- BaAuIn2 (space group #63): DFT-r2SCAN electrons per atom (filled shells, In 5p) 2.4, band centre from the Fermi level (filled shells, In 5p) -2.50 eV
- NaAg2AuCl8 (space group #10): r²SCAN+rVV10 electrons per atom (filled shells, Ag 4d) 9.5, band centre from the valence band top (filled shells, Ag 4d) -3.16 eV, electrons per atom (filled shells, Au 5d) 9.0, band centre from the valence band top (filled shells, Au 5d) -4.01 eV, electrons per atom (filled shells, Cl 3p) 5.4, band centre from the valence band top (filled shells, Cl 3p) -2.23 eV